First-principles data

At the PBEsol+DMFT level, TiP (titanium phosphide) (space group #225) shows a Sommerfeld parameter γ of 3.662 mJ/(mol K²).